With r2SCAN+rVV10 with HSE06 band edges, we obtain for an As_Te center in tetragonal Al3AgAs2Te2 (No. 115) an E(0/−1) - E_VBM of 0.86 eV and an E_CBM - E(0/−1) of 0.67 eV.
With r2SCAN with HSE06 band edges, we obtain for a H_i center in monoclinic RuAsSe (No. 4) an E(+1/0) - E_VBM of 1.64 eV and an E_CBM - E(+1/0) of 0.05 eV.
Calculations on Te vacancy in Ba2OTe (P4/nmm) with HSE yield an E(+2/+1) - E_VBM of 1.63 eV, an E_CBM - E(+2/+1) of 0.98 eV, an E(+1/0) - E_VBM of 2.52 eV and an E_CBM - E(+1/0) of 0.09 eV.
With r2SCAN+rVV10 with HSE06 band edges, we obtain for Pb on Bi's site in Bi3B5O12 (Pnma) (site 4c at 0.04 0.25 0.19) (remark: further charges may be stable) an E(0/−1) - E_VBM of 0.90 eV and an E_CBM - E(0/−1) of 3.80 eV.
With HSE, we obtain for a S_O center in strontianite (SrCO3) (No. 62) (4c (0.1, 0.25, 0.59)) an E(+1/0) - E_VBM of 0.73 eV and an E_CBM - E(+1/0) of 5.72 eV.
Calculations on the V_Zr–Ta_Zr complex in m-ZrO2 with PBE0 (remark: the host may rearrange around Ta_Zr–v_Zr(0)) yield an E(0/−3) - E_VBM of 2.21 eV.
With HSE, we obtain for K on Cs's site in CsOH·2H2O (Pca21) (site 4a at 0.15 0.4 0.39) an E(+1/0) - E_VBM of 1.06 eV and an E_CBM - E(+1/0) of 5.37 eV.
With HSE, we obtain for a F_O center in monoclinic Ag6W3O20Te4 (No. 15) (on the 8f position with (x, y, z) = (0.08, 0.12, 0.95)) an E(+1/−1) - E_VBM of 2.66 eV and an E_CBM - E(+1/−1) of 1.23 eV.
With r2SCAN+rVV10 with HSE06 band edges, we obtain for a C_Bi center in orthorhombic Bi2ZnBa2 (No. 72) (remark: further charges may be stable) an E(+1/−1) - E_VBM of 0.06 eV and an E_CBM - E(+1/−1) of 0.49 eV.
With r2SCAN with HSE06 band edges, we obtain for Mo on V's site in AlVO4 (C2/m) (remark: further charges may be stable) an E(+1/0) - E_VBM of 3.05 eV.
Calculations on the Sr_Hf–S_O complex in monoclinic HfO2 with r²SCAN yield an E(+2/0) - E_VBM of 1.28 eV and an E(0/−2) - E_VBM of 1.82 eV.
Calculations on Ag on In's site in AgInTeSe (Cc) with HSE yield an E(−1/−2) - E_VBM of 0.71 eV and an E_CBM - E(−1/−2) of 0.21 eV.
With r2SCAN with HSE06 band edges, we obtain for a Cl_O center in triclinic BaAl2P4O14 (No. 2) (lattice site 2i, frac. coords [0.07, 0.68, 0.26]) an E(+1/−1) - E_VBM of 4.08 eV and an E_CBM - E(+1/−1) of 3.39 eV.
Calculations on interstitial H in Pb2O3 (P21/c) with r2SCAN with HSE06 band edges (remark: further charges may be stable) yield an E(+1/−1) - E_VBM of 1.60 eV and an E_CBM - E(+1/−1) of 0.40 eV.
With r2SCAN with HSE06 band edges, we obtain for a V_O center in triclinic ordered In0.25Ga1.75O3 (No. 2) (lattice site 2i, frac. coords [0.06, 0.27, 0.04]) (remark: further charges may be stable) an E(+2/0) - E_VBM of 2.52 eV and an E_CBM - E(+2/0) of 1.41 eV.
Calculations on a Gd_Ga center in orthorhombic Ga5As3Se3 (No. 25) (Wyckoff site 2g, x = 0, y = 0.34, z = 0.01) with r2SCAN+rVV10 with HSE06 band edges (remark: 4f levels left out) yield an E(+1/0) - E_VBM of 0.09 eV and an E_CBM - E(+1/0) of 1.38 eV.
With HSE, we obtain for Cr on Ge's site in Cd2GeSiP4 (I-4) an E(0/−1) - E_VBM of 0.94 eV, an E_CBM - E(0/−1) of 1.14 eV, an E(−1/−2) - E_VBM of 1.63 eV and an E_CBM - E(−1/−2) of 0.45 eV.
Calculations on a V_Sc center in AlScO3 perovskite with r2SCAN with HSE06 band edges yield an E(−2/−3) - E_VBM of 2.22 eV and an E_CBM - E(−2/−3) of 4.36 eV.
Calculations on Ni on Sb's site in CuNiSbS3 (P212121) with DD-RSH-CAM (remark: further charges may be stable) yield an E(0/−1) - E_VBM of 0.46 eV and an E_CBM - E(0/−1) of 1.31 eV.
With r²SCAN, we obtain for the F_i–Al_Si complex in 4H-SiC an E(0/−2) - E_VBM of 1.19 eV.
Calculations on a V_Mg center in tetragonal MgBaO2 (No. 129) with r2SCAN with HSE06 band edges yield an E(−1/−2) - E_VBM of 1.59 eV and an E_CBM - E(−1/−2) of 2.60 eV.
Calculations on a Si_i center in Zn2SiO4-II with DD-RSH-CAM (remark: further charges may be stable) yield an E(+4/+2) - E_VBM of 4.01 eV, an E_CBM - E(+4/+2) of 2.81 eV, an E(+2/0) - E_VBM of 5.46 eV and an E_CBM - E(+2/0) of 1.36 eV.
With r2SCAN+rVV10 with HSE06 band edges, we obtain for a S_Br center in tetragonal PrOBr (No. 129) (remark: 4f levels left out) an E(0/−1) - E_VBM of 1.86 eV and an E_CBM - E(0/−1) of 3.67 eV.
With r2SCAN with HSE06 band edges, we obtain for a N_Al center in monoclinic ordered Sc0.25Al0.75N (No. 8) (2a site at (0.49, 0, 0.49)) an E(+2/0) - E_VBM of 1.63 eV, an E_CBM - E(+2/0) of 3.39 eV, an E(0/−1) - E_VBM of 2.92 eV, an E_CBM - E(0/−1) of 2.11 eV, an E(−3/−4) - E_VBM of 4.62 eV and an E_CBM - E(−3/−4) of 0.41 eV.